DFT results

According to HSE06, K2TlCd2F7 (I4/mmm) has a computed least direct gap of 6.04 eV, a computed band gap with spin-orbit coupling of 5.68 eV and a computed least direct gap with spin-orbit coupling of 5.79 eV.